Calculated properties

CsLuMo2O8 in P-3m1 by HSE06 -> formation energy per atom -2.47 eV per atom